Computed values

formula, space group, system, method, remark, result
rutile TiO2, P42/mnm, H_i-V_Ti, r²SCAN, sensitive to the host's soft mode; the host may rearrange around v_Ti–H_i(+1), transition level above valence band (+1/-3) 0.26 eV
Cd3O2S, Cc, "S_Cd defect, Wyckoff site 4a, x = 0, y = 0.08, z = 0", r²SCAN with HSE06 band edges, further charges may be stable, transition level above valence band (+4/+2) 0.83 eV
monoclinic HfO2, -, H_i-Ba_Hf, PBE0, the host may rearrange around Ba_Hf–H_i(+1), transition level above valence band (+1/-1) 1.77 eV
c-In2O3, -, Ge_In-C_O, HSE06, the host may rearrange around C_O–Ge_In(+7); C_O–Ge_In(+7) may not be converged; the host may rearrange around C_O–Ge_In(+5); C_O–Ge_In(+5) may not be converged, transition level above valence band (+7/+5) 0.86 eV; transition level below conduction band (+7/+5) 1.74 eV
AgBi3O2(PO4)2, P1, "F_O defect, Wyckoff site 1a, x = 0.82, y = 0.35, z = 0.01", HSE06, further charges may be stable, transition level above valence band (+1/-1) 3.01 eV; transition level below conduction band (+1/-1) 0.71 eV
magnesium tantalum oxide (MgTa2O6), P42/mnm, Mg_i defect, r²SCAN with HSE06 band edges, further charges may be stable, transition level above valence band (+2/+1) 3.88 eV; transition level below conduction band (+2/+1) 0.52 eV
sodium tantalum oxide (NaTa3O8), Ibam, "V_Ta defect, on the 8j site with fractional coordinates 0.24, 0.26, 0", HSE06, further charges may be stable, transition level above valence band (-1/-5) 2.44 eV; transition level below conduction band (-1/-5) 1.79 eV
MgCdSi2P4, I-4, V_Mg defect, DD-RSH-CAM, further charges may be stable, transition level above valence band (-1/-2) 0.98 eV; transition level below conduction band (-1/-2) 1.23 eV
amorphous O0.6La0.2Al0.2, -, "V_O defect, mean across sites", r²SCAN, the same calculation in HSE06 failed its lab check; a learned potential made the glass, transition level above valence band (+2/+1) 2.82 eV; transition level above valence band (+1/0) 2.85 eV; transition level above valence band (0/-1) 3.93 eV; transition level above valence band (-1/-2) 4.16 eV; transition level above valence band (+2/0) 2.83 eV; transition level above valence band (0/-2) 4.05 eV
m-LaNbO4, -, "N_O defect, at (0.24, 0.47, 0.18), Wyckoff 8f", HSE06, -, transition level above valence band (+3/+2) 1.12 eV; transition level below conduction band (+3/+2) 4.25 eV
wurtzite AlN, P63mc, Ga on Al's site next to Si on Al's site, HSE06, -, transition level above valence band (+1/-1) 5.42 eV; transition level below conduction band (+1/-1) 0.18 eV
ZnWO3F2, Cmcm, substitutional vanadium impurity at the Zn site, r²SCAN with HSE06 band edges, -, transition level above valence band (+3/+2) 1.78 eV; transition level below conduction band (+3/+2) 3.26 eV; transition level above valence band (+2/+1) 2.74 eV; transition level below conduction band (+2/+1) 2.30 eV; transition level above valence band (+1/0) 3.91 eV; transition level below conduction band (+1/0) 1.13 eV
Ag2CdSnSe2S2, Fmm2, Sb on Sn's site, HSE06, -, transition level above valence band (+1/0) 0.80 eV; transition level below conduction band (+1/0) 0.10 eV
Lu(SeO3)F, P21/m, "F on O's site, site 2e at 0.08 0.25 0.47", DD-RSH-CAM, -, transition level above valence band (+1/0) 3.54 eV; transition level below conduction band (+1/0) 3.94 eV; transition level above valence band (0/-1) 4.67 eV; transition level below conduction band (0/-1) 2.81 eV
hafnium tin oxide (HfSnO4), Cmmm, Nb_Hf defect, HSE06, further charges may be stable, transition level above valence band (+1/0) 3.25 eV; transition level below conduction band (+1/0) 0.86 eV
Ge7Si9, Pm, H_i defect, r²SCAN with HSE06 band edges, -, transition level above valence band (+1/-1) 0.49 eV; transition level below conduction band (+1/-1) 0.50 eV
C-type Sc2O3, -, Mg_Sc-Mg_Sc, HSE06, the host may rearrange around Mg_Sc–Mg_Sc(+2); the host may rearrange around Mg_Sc–Mg_Sc(+1), transition level above valence band (+2/+1) 0.24 eV; transition level below conduction band (+2/+1) 5.45 eV
SrC2O2N2, R3c, "O on N's site, site 18b at 0.04 0.13 0.38", HSE06, -, transition level above valence band (+1/-1) 3.99 eV; transition level below conduction band (+1/-1) 1.39 eV
BaGeSiS4, P21/m, V_Ba defect, r²SCAN+rVV10 with HSE06 band edges, further charges may be stable, transition level above valence band (+2/0) 0.92 eV; transition level below conduction band (+2/0) 2.48 eV; transition level above valence band (0/-2) 1.40 eV; transition level below conduction band (0/-2) 2.00 eV
silver bismuth indium sulfide (AgBi2InS5), Cmc21, Sn_In defect, HSE06, -, transition level above valence band (+1/-1) 1.07 eV; transition level below conduction band (+1/-1) 0.79 eV
kesterite Ag2ZnGeS4, I-4, N on S's site, HSE06, -, transition level above valence band (0/-1) 0.62 eV; transition level below conduction band (0/-1) 1.54 eV
Cd4Te3S, Pmn21, "Cd vacancy, site 4b at 0.23 0.68 0.0", HSE06, further charges may be stable, transition level above valence band (+2/0) 0.49 eV; transition level below conduction band (+2/0) 1.15 eV; transition level above valence band (0/-2) 0.65 eV; transition level below conduction band (0/-2) 0.99 eV
lutetium zirconium oxide (Lu2ZrO5), Cmcm, Hf_Lu defect, r²SCAN with HSE06 band edges, -, transition level above valence band (+1/0) 5.10 eV; transition level below conduction band (+1/0) 0.70 eV
Al2Si2O7, C2/c, Al on Si's site, r²SCAN with HSE06 band edges, -, transition level above valence band (0/-1) 1.66 eV; transition level below conduction band (0/-1) 5.53 eV